Computed values

Sc₄HfAl₅ (P4/mmm)
functional: DFT (r2SCAN)
mean-field ordering temperature: 176 K
TCW: 142 K
magnon bandwidth: 661 meV

amorphous Si95Zr5 oxynitride with 23% N
functional: r2SCAN+rVV10
remark: a learned potential made the glass
harmonic cV at 500 K: 0.919 J/g·K
harmonic cV at 600 K: 0.982 J/g·K

BaAgScTe₃(100) (P2₁/m), top layer Ag, then Te
functional: r2SCAN+rVV10
surface energy σ: 0.62 J m-2

Mg₂Cd₃SeS₄ (I-4m2), temperature: 300, mass of: Cd, mass: 65.4
functional: Boltzmann equation in r2SCAN, with Cd's mass set to 65.4
off-diagonal share of the phonon thermal conductivity at 300 K from r2SCAN Boltzmann transport with one atomic species assigned a different mass: 1.43 %
r2SCAN BTE 4ph share of heat-carrying phonon scattering at T = 300 K with mass substitution on one element: 22.8 %
mean free path above which phonons carry half of the heat at 300 K (Boltzmann transport equation, r²SCAN, altered mass for one element): 91.7 nm
κL along a at 300 K (BTE, r2SCAN, one element's mass modified): 10.98 W m-1 K-1
phonon thermal conductivity along the b axis at T = 300 K from r²SCAN Boltzmann transport calculations with the mass of one atomic species modified: 10.98 W m-1 K-1
phonon thermal conductivity in the c direction at 300 K from the BTE with r2SCAN force constants and one element assigned a different mass: 7.76 W m-1 K-1

Pd4TlSb2As (Imm2)
functional: DFT (r2SCAN)
real part of the relative permittivity at 633 nm: -10
ε″(633 nm): 17

Fe₈Co₂InSn (I4/mmm)
functional: hybrid DFT (HSE06)
remark: doubtful: it relaxed to a cell whose proportions differ from the given one's by over 8%
mean atomic volume: 14.0 Å³ per atom

ThTl₃ (Pm-3m)
functional: DFT (r2SCAN)
Th 6d projected DOS at the Fermi level (states/eV per Th atom): 0.70
Th 5f projected DOS at the Fermi level (states/eV per Th atom): 0.50
Tl 6s projected DOS at the Fermi level (states/eV per Tl atom): 0.084
Tl 6p projected DOS at the Fermi level (states/eV per Tl atom): 0.35

SrTa₄O₁₁ (P6₃22)
functional: DFT (r2SCAN)
rms displacement of Sr along c at 298 K: 0.071 Å
298 K rms displacement ⟨u_⊥c²⟩^(1/2) of strontium atoms: 0.077 Å
rms displacement of Ta along c at 298 K: 0.053 Å
298 K rms displacement ⟨u_⊥c²⟩^(1/2) of tantalum atoms: 0.072 Å
rms displacement of O along c at 298 K: 0.076 Å
298 K rms displacement ⟨u_⊥c²⟩^(1/2) of oxygen atoms: 0.087 Å

BaAgIrF₆ (P312)
functional: DFT (r2SCAN)
energy separation ΔE to the next valence band: 0.00 eV

C4H4Cl4O3 (P21/c)
functional: r2SCAN+rVV10
hole effective mass at 12° from the c axis: 12 m0
hole eff. mass (12° from bc-plane normal): 26 m0
b-axis hole effective mass: 50 m0

amorphous HfSiO4, interstitial B
functional: hybrid DFT (HSE06)
remark: this method missed its lab check; a learned potential made the glass; often inside a band
trap level σ over sites (vertical transition +1 → +2, energies from Ev): 0.81 eV

CoNiCu (Imm2)
functional: EAM (force field)
B0: 162 GPa

RbLiSe (P4/nmm)
functional: r2SCAN+rVV10
a-axis lattice thermal conductivity at 300 K (r2SCAN, phonon BTE): 2.77 W m-1 K-1
κ_lat,b (300 K, BTE, r2SCAN): 2.77 W m-1 K-1
lattice thermal conductivity along the c axis at 300 K (BTE, r2SCAN): 1.44 W m-1 K-1
phonon MFP at 50% of cumulative κL at 300 K from the Boltzmann transport equation with r2SCAN: 15.2 nm
average lattice thermal conductivity κL at 300 K without isotope scattering (Boltzmann transport equation, r2SCAN): 2.38 W m-1 K-1
relative weight of four-phonon processes in the scattering of heat-conducting phonons at 300 K (r2SCAN Boltzmann transport): 13.2 %

AgCuF₃ (C2/c)
functional: r2SCAN+U
average volume of silver atoms by Bader partitioning: 18.1 Å3
average volume of copper atoms by Bader partitioning: 8.6 Å3
average volume of fluorine atoms by Bader partitioning: 11.8 Å3

Ti₂MoSi (P4/mmm)
functional: DFT (r2SCAN)
average net Bader charge per Ti atom: 1.15 e
average net Bader charge per Mo atom: -0.86 e
average net Bader charge per Si atom: -1.44 e

BaPdF4 (I4/mcm)
functional: DFT (r2SCAN)
wavenumber of the most intense infrared band: 480 1/cm
maximum IR mode intensity: 422 km/mol
combined IR intensity of all vibrational modes: 1254 km/mol
highest LO frequency of the IR-active modes: 557 1/cm

ZnIn₂GeN₄ (I-42m)
functional: HSE06+D3
mean atomic volume: 13.0 Å³ per atom

Ba2PtPdSi4 (Amm2)
functional: MACE-MPA-0 (machine-learned potential)
lowest zone-centre optic mode frequency (negative when imaginary): 24.16 1/cm

NbPtCu₂ (P4/mmm)
functional: SCAN
N(E) within ~0.2 eV of EF: 0.973 states/eV per atom
average electron speed at the Fermi level: 3.606 10⁵ m/s

NiCoF4 (Cmmm)
functional: r2SCAN+U
single-axis rms displacement u_rms (Ni, 0 K): 0.040 Å
single-axis rms displacement u_rms (Co, 0 K): 0.041 Å
single-axis rms displacement u_rms (F, 0 K): 0.062 Å

Mn₂CoGa (P4/mmm)
functional: DFT (r2SCAN)
heat of formation: -0.26 eV/atom

Mn3TeO8 (C2/m)
functional: r2SCAN+U+rVV10 shifted to the HSE06 gap
long-wavelength refractive index: 2.35
high-frequency dielectric constant: 5.52
refractive index n (λ = 589 nm): 2.59
long-wavelength birefringence: 0.289
double refraction for 589 nm light: 0.384
photon energy at which the direct absorption coefficient reaches 1 μm⁻¹: 2.31 eV

Sr2Zn2As3 (C2/m), Ge on As's site, site 4i at 0.11 0 0.96
functional: r2SCAN with HSE06 band edges
charge-state transition level (0/-) referenced to the VBM: 0.02 eV
charge-state transition level (0/-) under the CBM: 0.64 eV

ordered Hf₀.₅Zr₀.₅O₂ (Cmmm), Al-for-Zr substitution
functional: r2SCAN with HSE06 band edges
emission FWHM at 300 K for electron capture in charge state 0: 0.72 eV